Calculated properties

1. Y5As2O10Br (No. 12): r2SCAN shifted to the HSE06 gap refractive index for 589 nm light polarised parallel to the c-axis 2.02, index of refraction for b-polarized light (589 nm) 2.08, refractive index along a* (λ = 589 nm) 2.10
2. MgCN2(010) surface (No. 62), 8.1 Å thick: PBEsol surface EA 1.81 eV
3. Al2AuCuTe4 (No. 82), temperature: 300: Boltzmann equation in r2SCAN average lattice thermal conductivity at room temperature from the Boltzmann transport equation with r2SCAN 1.23 W/m-K, lattice thermal conductivity along the least conductive direction at room temperature (BTE, r2SCAN) 1.00 W/m-K, max/min LTC anisotropy at room temperature (DFT-r2SCAN + BTE) 1.34, average phonon broadening relative to mode frequency at room temperature from the BTE with the r2SCAN functional 3.82 %, ratio of coherence conductivity κc to total lattice thermal conductivity κL at room temperature (BTE with the r2SCAN functional) 7.40 %
4. C3H10I3NO3Pb (No. 5): r2SCAN+rVV10 shifted to the HSE06 gap energy at which direct absorption first reaches 1 per micrometre 2.88 eV, calculated excess of the optical onset over the energy gap 0.06 eV, energy at which direct absorption first reaches 10 per micrometre 2.98 eV, α_direct at λ = 589 nm 0.00 per μm, photovoltaic efficiency limit of a 0.5 μm film from direct optical transitions 5.9 %